We ran r2SCAN on Ni3InAs (Pbcm) and found that its ω_p is 3.28 eV, its RMS Fermi velocity is 3.48 ×10⁵ m/s, its λ × ρ_0 is 17.5 ×10⁻¹⁶ Ω m², its lowest plasma frequency ω_p is 2.42 eV, its maximum plasma frequency is 3.92 eV and its ρλ product along the best axis is 13.0 ×10⁻¹⁶ Ω m². When MoPd9Cu2 (P4/mmm) is calculated with r2SCAN, the ω_p is 3.61 eV, the RMS Fermi velocity is 2.86 ×10⁵ m/s, the λ × ρ_0 is 12.6 ×10⁻¹⁶ Ω m², the lowest plasma frequency ω_p is 3.23 eV, the maximum plasma frequency is 3.79 eV and the ρλ product along the best axis is 12.2 ×10⁻¹⁶ Ω m². When CrFe3Rh12 (P4/mmm) is calculated with r2SCAN, the ω_p is 4.91 eV, the RMS Fermi velocity is 3.96 ×10⁵ m/s, the λ × ρ_0 is 8.95 ×10⁻¹⁶ Ω m², the lowest plasma frequency ω_p is 4.35 eV, the maximum plasma frequency is 5.17 eV and the ρλ product along the best axis is 8.20 ×10⁻¹⁶ Ω m². We ran r2SCAN on Sr6RhAu2N (P2_1/c) and found that its ω_p is 1.71 eV, its RMS Fermi velocity is 2.65 ×10⁵ m/s, its λ × ρ_0 is 48.2 ×10⁻¹⁶ Ω m², its lowest plasma frequency ω_p is 1.62 eV, its maximum plasma frequency is 1.82 eV and its ρλ product along the best axis is 42.9 ×10⁻¹⁶ Ω m². When La4Y3In4 (Immm) is calculated with r2SCAN, the ω_p is 2.68 eV, the RMS Fermi velocity is 3.21 ×10⁵ m/s, the λ × ρ_0 is 25.6 ×10⁻¹⁶ Ω m², the lowest plasma frequency ω_p is 1.36 eV, the maximum plasma frequency is 4.00 eV and the ρλ product along the best axis is 12.9 ×10⁻¹⁶ Ω m². We ran r2SCAN on TiVGeC (P63mc) and found that its ω_p is 4.43 eV, its RMS Fermi velocity is 4.66 ×10⁵ m/s, its λ × ρ_0 is 12.7 ×10⁻¹⁶ Ω m², its lowest plasma frequency ω_p is 3.96 eV, its maximum plasma frequency is 4.64 eV and its ρλ product along the best axis is 11.5 ×10⁻¹⁶ Ω m². When La6RuZn2 (Amm2) is calculated with r2SCAN, the ω_p is 1.97 eV, the RMS Fermi velocity is 2.02 ×10⁵ m/s, the λ × ρ_0 is 28.1 ×10⁻¹⁶ Ω m², the lowest plasma frequency ω_p is 1.39 eV, the maximum plasma frequency is 2.57 eV and the ρλ product along the best axis is 17.7 ×10⁻¹⁶ Ω m². We ran r2SCAN on Y2Ag3Au2 (Cmmm) and found that its ω_p is 4.44 eV, its RMS Fermi velocity is 6.27 ×10⁵ m/s, its λ × ρ_0 is 16.6 ×10⁻¹⁶ Ω m², its lowest plasma frequency ω_p is 4.22 eV, its maximum plasma frequency is 4.63 eV and its ρλ product along the best axis is 15.5 ×10⁻¹⁶ Ω m². We ran r2SCAN+rVV10 on La2In5Bi5 (C2/m) and found that its ω_p is 3.48 eV, its RMS Fermi velocity is 5.82 ×10⁵ m/s, its λ × ρ_0 is 25.7 ×10⁻¹⁶ Ω m², its lowest plasma frequency ω_p is 2.16 eV, its maximum plasma frequency is 4.27 eV and its ρλ product along the best axis is 18.6 ×10⁻¹⁶ Ω m². We ran r2SCAN on Mg4AuIn (Pmmm) and found that its ω_p is 6.04 eV, its RMS Fermi velocity is 9.46 ×10⁵ m/s, its λ × ρ_0 is 13.5 ×10⁻¹⁶ Ω m², its lowest plasma frequency ω_p is 5.69 eV, its maximum plasma frequency is 6.40 eV and its ρλ product along the best axis is 12.3 ×10⁻¹⁶ Ω m². We ran r2SCAN on Ca2GaGe (P2_1/m) and found that its ω_p is 2.57 eV, its RMS Fermi velocity is 4.19 ×10⁵ m/s, its λ × ρ_0 is 33.3 ×10⁻¹⁶ Ω m², its lowest plasma frequency ω_p is 1.60 eV, its maximum plasma frequency is 3.27 eV and its ρλ product along the best axis is 22.8 ×10⁻¹⁶ Ω m². We ran r2SCAN on L12 YPt3 and found that its ω_p is 5.00 eV, its RMS Fermi velocity is 4.75 ×10⁵ m/s and its λ × ρ_0 is 10.9 ×10⁻¹⁶ Ω m². We ran r2SCAN+rVV10 on La3SeS2 (P-3m1) and found that its ω_p is 4.74 eV, its RMS Fermi velocity is 6.27 ×10⁵ m/s, its λ × ρ_0 is 14.8 ×10⁻¹⁶ Ω m², its lowest plasma frequency ω_p is 4.65 eV, its maximum plasma frequency is 4.91 eV and its ρλ product along the best axis is 14.3 ×10⁻¹⁶ Ω m². We ran r2SCAN on ordered Cu3Ge0.25Si0.75 (P4/mmm) and found that its ω_p is 7.66 eV, its RMS Fermi velocity is 9.76 ×10⁵ m/s, its λ × ρ_0 is 8.51 ×10⁻¹⁶ Ω m², its lowest plasma frequency ω_p is 7.61 eV, its maximum plasma frequency is 7.68 eV and its ρλ product along the best axis is 8.32 ×10⁻¹⁶ Ω m². We ran r2SCAN on Th2Rh5Ge2 (P4/mmm) and found that its ω_p is 3.30 eV, its RMS Fermi velocity is 4.80 ×10⁵ m/s, its λ × ρ_0 is 24.1 ×10⁻¹⁶ Ω m², its lowest plasma frequency ω_p is 2.73 eV, its maximum plasma frequency is 3.55 eV and its ρλ product along the best axis is 19.6 ×10⁻¹⁶ Ω m². We ran r2SCAN on Sr2PtZn2 (C2/m) and found that its ω_p is 3.25 eV, its RMS Fermi velocity is 4.27 ×10⁵ m/s, its λ × ρ_0 is 22.0 ×10⁻¹⁶ Ω m², its lowest plasma frequency ω_p is 2.76 eV, its maximum plasma frequency is 3.82 eV and its ρλ product along the best axis is 16.6 ×10⁻¹⁶ Ω m².